Within PBE, sodium bismuth zirconium oxide (NaBiZr$_{2}$O$_{6}$) [No. 99] is found to have a unit cell volume of 147.2 Å³ and a number of formula units Z of 1.

ZrPdAuIn intermetallic [No. 216] was studied in HSE06, where its unit cell volume equals 296.7 Å³ and its number of atoms in the cell equals 16.

TiRh$_{4}$Al$_{3}$ intermetallic [No. 139] was studied in r2SCAN, where its volume of the unit cell equals 217.9 Å³ and its number of atoms in the cell equals 16.

magnesium palladium arsenide (MgPd$_{3}$As) [No. 12] was studied in r2SCAN, where its cell volume equals 312.2 Å³, its number of atoms in the cell equals 20 and its volume per atom equals 15.61 Å³.

Within MACE-MPA-0 (machine-learned potential), PtCoSi2 [Pmc21] is found to have a unit cell volume (Z = 2) of 107.6 Å³.

zinc aluminum sulfide (Zn$_{5}$Al$_{2}$S$_{8}$) [No. 119] was studied in r2SCAN, where its volume of the unit cell (30 atoms) equals 601.5 Å³.

Within r2SCAN, CdHgSTe [No. 8] is found to have a unit cell volume of 483.8 Å³, a number of formula units Z of 4 and a volume per atom of 30.24 Å³.

ordered PbS$_{0.4}$Se$_{0.2}$Te$_{0.4}$ [No. 107] was studied in PBEsol, where its cell volume (20 atoms) equals 595.7 Å³.

Y3Sc3RhPbSi [P-6] was studied in PET-OMAD-S (machine-learned potential), where its unit cell volume equals 208.3 Å³ and its number of formula units Z equals 1.

niobium monosulfide [No. 216] was studied in PBEsol, where its unit cell volume equals 161.0 Å³, its number of formula units Z equals 4 and its volume per atom equals 20.13 Å³.

Within r2SCAN, Ca6Sc2O [Fm-3m] is found to have a unit-cell volume (Z = 4) of 1125 Å³.

Within r2SCAN, ThCuSi [P-6m2] is found to have a unit cell volume (Z = 1) of 60.57 Å³.

Sr$_{6}$CdPb$_{2}$ intermetallic [No. 189] was studied in r2SCAN, where its unit cell volume (Z = 1) equals 359.6 Å³.

Within PBEsol, Ag2PdF3Br [Amm2] is found to have a cell volume (14 atoms) of 241.1 Å³ and a volume per atom of 17.22 Å³.

Within PET-OMat-S (machine-learned potential), KYTe2 [R3m] is found to have a conventional cell volume (hexagonal axes, Z = 3) of 437.0 Å³.

Within r2SCAN+rVV10, rubidium lanthanum lutetium oxide (Rb$_{2}$LaLuO$_{4}$) [No. 164] is found to have a unit cell volume (Z = 1) of 142.5 Å³ and a volume per atom of 17.81 Å³.